monoclinic Mo2WTa (P2/m) / EAM (force field) / wavenumber of the lowest-lying optical phonon at the Brillouin zone centre (negative if imaginary) 107.9 1/cm
gamma-titanium aluminide (P4/mmm), -1.5% biaxial strain in the (001) plane / r2SCAN / wavenumber of the lowest-lying optical phonon at the Brillouin zone centre (negative if imaginary) 276.0 1/cm
CaF2-type nickel disilicide, at 6 GPa / PBE / wavenumber of the lowest-lying optical phonon at the Brillouin zone centre (negative if imaginary) 324.2 1/cm
fluorite-type Ga2Pt, +3.38% shear strain between [110] and [001] / r2SCAN / wavenumber of the lowest-lying optical phonon at the Brillouin zone centre (negative if imaginary) 163.4 1/cm
tetragonal AlCoRhNb (P4mm) / PBEsol / wavenumber of the lowest-lying optical phonon at the Brillouin zone centre (negative if imaginary) 148.2 1/cm
trigonal VNbCN (P3m1) / SevenNet-0 (machine-learned potential) / wavenumber of the lowest-lying optical phonon at the Brillouin zone centre (negative if imaginary) 74.75 1/cm
trigonal HgCd5S6 (P3m1) / Stillinger-Weber (force field) / wavenumber of the lowest-lying optical phonon at the Brillouin zone centre (negative if imaginary) 39.01 1/cm
hexagonal Ga2Y (P6/mmm), +1.2% biaxial strain in the (0001) plane / PET-OMAD-S (machine-learned potential) / wavenumber of the lowest-lying optical phonon at the Brillouin zone centre (negative if imaginary) -30.34 1/cm